At the r2SCAN+rVV10 with HSE06 band edges level, Fddd Sc2S3(001) on Cmcm Gd3NbO7(100) (remark: 4f levels left out) shows a valence offset (film less substrate) of 1.77 eV and a conduction offset (film less substrate) of -0.554 eV.
At the r2SCAN+rVV10 level, orthorhombic SrZrO₃ [Pnma, orthorhombic] shows a largest acousto-optic figure of merit for longitudinal sound of 0.37 10⁻¹⁵ s³/kg, a largest Brillouin figure n⁷p²/ρv of 39.0 10⁻⁹ m² s/kg, a change of the mean refractive index with pressure of 0.19 10⁻³ per GPa and a largest stress-optic coefficient of 5.20 per TPa.
At the r2SCAN meta-GGA level, Nb3FeRu2 [Cmmm] shows a volume of 15.5 Å³ per atom.
According to r2SCAN meta-GGA, MgRh₄Ga₃ [Pmmm, orthorhombic] has a formation energy of -0.77 eV per atom.
According to HSE06 hybrid DFT, Y₃MnAl₃Si₂ [P6̄2m, hexagonal] (remark: not the ground state; doubtful: it includes the strain energy of another functional's geometry) has a formation energy of -0.62 eV per atom.
According to r2SCAN + SOC, n-type conduction in Sr₅Sn₂P₆ [Pbam, orthorhombic] (remark: The undoped crystal's own electrons and holes change the coefficient by 10 μV/K or more up to 10¹⁸ per cm³ at 900 K, and the second set's often at heavier doping and lower temperature too. Those values hang on the gap, and on giving electrons and holes the same relaxation time. r2SCAN usually makes a gap too narrow. HSE06 gives these bands a gap of 1.02 eV) has a highest power factor over relaxation time (with a coefficient of at least 100 microvolt per K, 300 K) of 2.6 ×10¹⁰ W/(m K² s) and a highest power factor over relaxation time (with a coefficient of at least 100 microvolt per K, 600 K) of 14 ×10¹⁰ W/(m K² s).
According to r2SCAN meta-GGA, C15 ZrZn₂ has a strongest Raman line of 158 cm-1.
At the r2SCAN meta-GGA level, Ba₄Zn₃Ge₅ [P6̄m2, hexagonal] shows a unscreened plasma energy of free electrons of 2.98 eV, a least unscreened plasma energy over polarisations of 0.28 eV, a lowest plasmon of 10.86 eV, a sunlight absorbed by an opaque piece of 56 %, a daylight through a 10 nm film of 36 % and a width of hyperbolic range of 0.26 eV.